Calculated properties

Zn5MgBa12 in Immm; r2SCAN; E_hull: 31 meV atom⁻¹; atomization energy per atom: 1.96 eV per atom; DOS at EF: 0.73 per eV per atom; Sommerfeld constant without mass enhancement: 31.0 mJ/(mol K²); calculated density: 4.06 g/cm^3
CoNi2Al4 in R-3m; r2SCAN; E_hull: 4 meV atom⁻¹; atomization energy per atom: 4.66 eV per atom; DOS at EF: 0.18 per eV per atom; Sommerfeld constant without mass enhancement: 3.01 mJ/(mol K²); calculated density: 5.26 g/cm^3
Pt3Pd3Ge2 in Pmmm; r2SCAN; E_hull: 88 meV atom⁻¹; atomization energy per atom: 4.94 eV per atom; DOS at EF: 0.31 per eV per atom; Sommerfeld constant without mass enhancement: 5.76 mJ/(mol K²); calculated density: 14.56 g/cm^3; formation energy with SOC: -0.283 eV per atom
Ga2PdLi in Fm-3m; r2SCAN; E_hull: 8 meV atom⁻¹; atomization energy per atom: 3.36 eV per atom; DOS at EF: 0.20 per eV per atom; Sommerfeld constant without mass enhancement: 1.92 mJ/(mol K²); calculated density: 7.37 g/cm^3
Ca5YAu6 in Immm; r2SCAN; E_hull: 33 meV atom⁻¹; atomization energy per atom: 3.76 eV per atom; DOS at EF: 0.60 per eV per atom; Sommerfeld constant without mass enhancement: 16.9 mJ/(mol K²); calculated density: 8.71 g/cm^3; formation energy with SOC: -0.850 eV per atom
Eu2ZnGa in Fm-3m; r2SCAN; E_hull: 3 meV atom⁻¹; atomization energy per atom: 2.59 eV per atom; DOS at EF: 0.73 per eV per atom; Sommerfeld constant without mass enhancement: 6.88 mJ/(mol K²); calculated density: 7.04 g/cm^3
CoMnAs2 in Pnnm; r2SCAN; E_hull: 60 meV atom⁻¹; atomization energy per atom: 3.70 eV per atom; DOS at EF: 0.35 per eV per atom; Sommerfeld constant without mass enhancement: 3.28 mJ/(mol K²); calculated density: 7.05 g/cm^3
Cr8ZnAl3 in P4/mmm; r2SCAN; E_hull: 39 meV atom⁻¹; atomization energy per atom: 3.45 eV per atom; DOS at EF: 0.13 per eV per atom; Sommerfeld constant without mass enhancement: 3.6 mJ/(mol K²); calculated density: 5.79 g/cm^3
Y2Mn12GaGe11 in P6mm; r2SCAN; E_hull: 52 meV atom⁻¹; atomization energy per atom: 3.83 eV per atom; DOS at EF: 0.33 per eV per atom; Sommerfeld constant without mass enhancement: 20.3 mJ/(mol K²); calculated density: 7.42 g/cm^3
Ga5Rh2Y in Immm; r2SCAN; E_hull: 127 meV atom⁻¹; atomization energy per atom: 4.28 eV per atom; DOS at EF: 0.38 per eV per atom; Sommerfeld constant without mass enhancement: 7.20 mJ/(mol K²); calculated density: 7.72 g/cm^3
MnSeF in P3m1; r²SCAN+rVV10; E_hull: 226 meV atom⁻¹; atomization energy per atom: 3.92 eV per atom; DOS at EF: 0.37 per eV per atom; Sommerfeld constant without mass enhancement: 2.58 mJ/(mol K²); calculated density: 4.85 g/cm^3
Sn4InIr3Ba2 in P-4m2; r2SCAN; E_hull: 103 meV atom⁻¹; atomization energy per atom: 4.53 eV per atom; DOS at EF: 0.68 per eV per atom; Sommerfeld constant without mass enhancement: 16.0 mJ/(mol K²); calculated density: 9.72 g/cm^3; formation energy with SOC: -0.426 eV per atom
Sc4AgAu2Ga in R-3m; r2SCAN; E_hull: 20 meV atom⁻¹; atomization energy per atom: 4.25 eV per atom; DOS at EF: 0.61 per eV per atom; Sommerfeld constant without mass enhancement: 11.52 mJ/(mol K²); calculated density: 8.05 g/cm^3; formation energy with SOC: -0.687 eV per atom
Ni12Zn3Al in P4/mmm; r2SCAN; E_hull: 17 meV atom⁻¹; atomization energy per atom: 4.17 eV per atom; DOS at EF: 0.63 per eV per atom; Sommerfeld constant without mass enhancement: 23.7 mJ/(mol K²); calculated density: 8.75 g/cm^3
RhNi2MgN in P4/mmm; r2SCAN; E_hull: 114 meV atom⁻¹; atomization energy per atom: 4.44 eV per atom; DOS at EF: 0.79 per eV per atom; Sommerfeld constant without mass enhancement: 9.35 mJ/(mol K²); calculated density: 7.41 g/cm^3
Ni6YSi6 in P-4b2; r2SCAN; E_hull: 0.0 meV atom⁻¹; atomization energy per atom: 5.28 eV per atom; DOS at EF: 0.27 per eV per atom; Sommerfeld constant without mass enhancement: 8.2 mJ/(mol K²); calculated density: 6.20 g/cm^3
V4Ti2C3P3 in C2/c; r2SCAN; E_hull: 0.0 meV atom⁻¹; atomization energy per atom: 6.00 eV per atom; DOS at EF: 0.32 per eV per atom; Sommerfeld constant without mass enhancement: 9.0 mJ/(mol K²); calculated density: 5.16 g/cm^3
IrTiO4 in Cmmm; r2SCAN; E_hull: 72 meV atom⁻¹; atomization energy per atom: 5.93 eV per atom; DOS at EF: 0.38 per eV per atom; Sommerfeld constant without mass enhancement: 5.34 mJ/(mol K²); calculated density: 7.94 g/cm^3; formation energy with SOC: -2.087 eV per atom
W5Ti in Cmmm; r2SCAN; E_hull: 0.0 meV atom⁻¹; atomization energy per atom: 7.50 eV per atom; DOS at EF: 0.44 per eV per atom; Sommerfeld constant without mass enhancement: 6.18 mJ/(mol K²); calculated density: 16.94 g/cm^3; formation energy with SOC: -0.064 eV per atom
CuIrLi4Ge2 in P-4m2; r2SCAN; E_hull: 26 meV atom⁻¹; atomization energy per atom: 3.52 eV per atom; DOS at EF: 0.33 per eV per atom; Sommerfeld constant without mass enhancement: 6.16 mJ/(mol K²); calculated density: 6.84 g/cm^3; formation energy with SOC: -0.382 eV per atom
VPt12Zn3 in P4/mmm; r2SCAN; E_hull: 1 meV atom⁻¹; atomization energy per atom: 5.26 eV per atom; DOS at EF: 0.82 per eV per atom; Sommerfeld constant without mass enhancement: 30.9 mJ/(mol K²); calculated density: 18.23 g/cm^3; formation energy with SOC: -0.407 eV per atom
Ga3Au2Y in C2/m; r2SCAN; E_hull: 40 meV atom⁻¹; atomization energy per atom: 3.79 eV per atom; DOS at EF: 0.35 per eV per atom; Sommerfeld constant without mass enhancement: 4.92 mJ/(mol K²); calculated density: 10 g/cm^3; formation energy with SOC: -0.571 eV per atom
Sc8CP3Se3 in R-3m; r2SCAN; E_hull: 53 meV atom⁻¹; atomization energy per atom: 5.39 eV per atom; DOS at EF: 0.58 per eV per atom; Sommerfeld constant without mass enhancement: 20.7 mJ/(mol K²); calculated density: 3.88 g/cm^3
Al2PtRh in P4/mmm; r2SCAN; E_hull: 72 meV atom⁻¹; atomization energy per atom: 5.64 eV per atom; DOS at EF: 0.39 per eV per atom; Sommerfeld constant without mass enhancement: 3.68 mJ/(mol K²); calculated density: 10.57 g/cm^3; formation energy with SOC: -1.048 eV per atom
Au2Cu3Sc4 in C2/m; r2SCAN; E_hull: 86 meV atom⁻¹; atomization energy per atom: 4.29 eV per atom; DOS at EF: 0.58 per eV per atom; Sommerfeld constant without mass enhancement: 12.24 mJ/(mol K²); calculated density: 8.06 g/cm^3; formation energy with SOC: -0.464 eV per atom
Pt7Pd3Mn2 in Fmmm; r2SCAN; E_hull: 36 meV atom⁻¹; atomization energy per atom: 5.19 eV per atom; DOS at EF: 1.06 per eV per atom; Sommerfeld constant without mass enhancement: 30.0 mJ/(mol K²); calculated density: 16.53 g/cm^3; formation energy with SOC: -0.307 eV per atom
InNi7Sb2 in I4/mmm; r2SCAN; E_hull: 116 meV atom⁻¹; atomization energy per atom: 4.04 eV per atom; DOS at EF: 0.47 per eV per atom; Sommerfeld constant without mass enhancement: 11.2 mJ/(mol K²); calculated density: 8.86 g/cm^3; formation energy with SOC: -0.037 eV per atom
Pd4Ca3Ge2 in C2/m; r2SCAN; E_hull: 70 meV atom⁻¹; atomization energy per atom: 4.13 eV per atom; DOS at EF: 0.37 per eV per atom; Sommerfeld constant without mass enhancement: 7.83 mJ/(mol K²); calculated density: 6.13 g/cm^3
Pd2ZrAl in P63/mmc; r2SCAN; E_hull: 0.0 meV atom⁻¹; atomization energy per atom: 5.23 eV per atom; DOS at EF: 0.68 per eV per atom; Sommerfeld constant without mass enhancement: 6.40 mJ/(mol K²); calculated density: 8.05 g/cm^3
Zn2Pd7Sr3 in R-3m; r2SCAN; E_hull: 0.0 meV atom⁻¹; atomization energy per atom: 3.76 eV per atom; DOS at EF: 0.37 per eV per atom; Sommerfeld constant without mass enhancement: 10.4 mJ/(mol K²); calculated density: 8.17 g/cm^3
Sc2Pd4GeSi in Amm2; r2SCAN; E_hull: 39 meV atom⁻¹; atomization energy per atom: 5.02 eV per atom; DOS at EF: 0.39 per eV per atom; Sommerfeld constant without mass enhancement: 7.36 mJ/(mol K²); calculated density: 7.88 g/cm^3
Cu2MgBa in R-3m; r2SCAN; E_hull: 59 meV atom⁻¹; atomization energy per atom: 2.92 eV per atom; DOS at EF: 0.57 per eV per atom; Sommerfeld constant without mass enhancement: 5.40 mJ/(mol K²); calculated density: 4.83 g/cm^3